B3 zinc monoxide by r2SCAN+rVV10, for one domain at 0 K => magnitude of the longitudinal piezoelectric coefficient d33 along c 0.0 pC/N